First-principles data

V₄NiCuO₁₂ (C2) was studied in HSE06 hybrid DFT, where its electronic permittivity equals 4.17, its refractive index equals 2.04, its birefringence equals 0.089, its reflectance below the gap equals 0.117 and its electronic polarisability equals 28.8 Å³ per formula unit. rhombohedral KIO₃ (R3m) was studied in r2SCAN meta-GGA, where its electronic permittivity equals 3.41, its ionic permittivity equals 5.91, its refractive index equals 1.85, its birefringence equals 0.137, its reflectance below the gap equals 0.089 and its electronic polarisability equals 9.51 Å³ per formula unit. In experiments on KIO3 (triclinic, P1), the refractive index is 1.828 (single crystal, at 500 nm, middle principal value). Within r2SCAN+U and HSE06, double perovskite CrFeLa₂O₆ (P2₁/c) is found to have an electronic permittivity of 5.13, an ionic permittivity of 21.7, a refractive index of 2.26, a birefringence of 0.026, a reflectance below the gap of 0.150 and an electronic polarisability of 16.6 Å³ per formula unit. GSO (Gd₂SiO₅) was studied in DFT (PBEsol), where its electronic permittivity equals 4.10, its ionic permittivity equals 11.8, its refractive index equals 2.03, its birefringence equals 0.052, its reflectance below the gap equals 0.115 and its electronic polarisability equals 12.4 Å³ per formula unit. In the lab, it shows a refractive index of 1.85 (emission peak 430 nm). CaMgF4 (Cmc21) was studied in r2SCAN meta-GGA, where its electronic permittivity equals 2.09. Within HSE06 hybrid DFT, Mn₃Zn₃O₈ (C2/m) is found to have an electronic permittivity of 4.92, a refractive index of 2.22, a birefringence of 0.181, a reflectance below the gap of 0.143 and an electronic polarisability of 20.0 Å³ per formula unit. Within HSE06 hybrid DFT, Cr₄NiZnSe₈ (F4̄3m) is found to have an electronic permittivity of 9.91, a refractive index of 3.15, a birefringence of 0.000, a reflectance below the gap of 0.268 and an electronic polarisability of 51.2 Å³ per formula unit. Within r2SCAN meta-GGA, BaBiBS4 (C2/m) (remark: has imaginary modes) is found to have an electronic permittivity of 5.82, a refractive index of 2.41, a birefringence of 0.602, a reflectance below the gap of 0.171, an electronic polarisability of 26.3 Å³ per formula unit and a highest polar longitudinal frequency of 916 cm-1.